DFT results

LaAgMg2F8 (I4/mmm) by hybrid DFT (HSE06) → theoretical minimum direct band gap 5.18 eV
inverse trirutile Cr₂WO₆, W_Cr× defect, periodic cell with 36 atoms by hybrid DFT (HSE06) (remark: not the ground state) → theoretical largest gap near E_F 0.595 eV, theoretical E_LUMO − E_HOMO 0.595 eV, total magnetic moment per cell 20 μ_B, maximum site-projected spin moment 2.612 μ_B